formula  symmetry  functional  result
AgHgPO₄  Fdd2  r2SCAN shifted to the HSE06 gap  calculated offset of the absorption onset above the band gap 0.67 eV; direct optical absorption onset E_onset at 10 μm⁻¹ 4.39 eV; direct contribution to the absorption coefficient at 589 nm 0.00 per μm; limiting efficiency of a 0.5-micrometre-thick solar cell based on the direct absorption spectrum 9.3 %
LaNi₃Cu₉  C2/m  r²SCAN  ε2 at 0.5 eV excluding the intraband (Drude) term 91; ε2 at 0.75 eV excluding the intraband (Drude) term 59; ε2 at 1 eV excluding the intraband (Drude) term 38; ε2 at 1.25 eV excluding the intraband (Drude) term 32; ε2 at 1.5 eV excluding the intraband (Drude) term 27; ε2 at 2 eV excluding the intraband (Drude) term 20
BaBiO(BO₃)  C2/m  r²SCAN  centre of the most intense infrared absorption band 1283 cm⁻¹; IR intensity of the most intense mode 1626 km/mol; total intensity of the IR-active modes 4829 km/mol; highest polar LO phonon frequency 1355 cm⁻¹
pyrochlore gadolinium ruthenate  -  r²SCAN  F_vib including zero-point energy at 50 K 63 meV atom⁻¹; F_vib including zero-point energy at 100 K 61 meV atom⁻¹; F_vib including zero-point energy at 200 K 52 meV atom⁻¹; F_vib including zero-point energy at 298 K 35 meV atom⁻¹; F_vib including zero-point energy at 600 K -54 meV atom⁻¹; F_vib including zero-point energy at 1000 K -228 meV atom⁻¹